Calculated properties

MgRhCuIn (Pmmm) by r²SCAN => interband contribution to ε2 at 3 eV 12, interband contribution to ε2 at 5 eV 7.2
V5W2Cr2 (P-1) by r²SCAN => per-atom electron population of the occupied V(3d) states 3.9, band center ε_3d − EF of occupied V states -1.44 eV, per-atom electron population of the occupied W(5d) states 5.1, band center ε_5d − EF of occupied W states -2.50 eV, per-atom electron population of the occupied Cr(3d) states 5.1, band center ε_3d − EF of occupied Cr states -1.81 eV
Cu2HfAl (P6_3/mmc) by r²SCAN => volume 14.9 Å^3/atom
KMgIrCl6 (P-31c) by r2SCAN+rVV10 shifted to the HSE06 gap => n⊥c (λ = 589 nm) 1.83, refractive index for 589 nm light polarised parallel to the c-axis 1.80